First-principles data

At the DFT-PBEsol level, orthorhombic ordered Sc0.75Al0.25N (#65) shows an average volume per atom of 10.5 Å^3/atom.
At the DFT-r2SCAN level, Nb2V3P2 (C2/m) shows a Drude plasma energy ħΩ_p of 3.20 eV, a root-mean-square Fermi velocity of 2.61 ×10⁵ m/s, a ρλ of 14.1 ×10⁻¹⁶ Ω m², a lowest Drude plasma frequency of 3.03 eV, a max. plasma freq. of 3.32 eV and a ρ × λ (best axis) of 13.6 ×10⁻¹⁶ Ω m².
At the G0W0 with spin-orbit coupling level, tetragonal gallium mononitride (#136) shows a calculated band gap of 3.48 eV. Experimentally, GaN (hexagonal) has a band gap of 3.4 eV (298 K, direct, approximate).
According to r²SCAN+rVV10, cubic O3 Rb1 W1 (#227) has an average volume per atom of 14.7 Å^3/atom.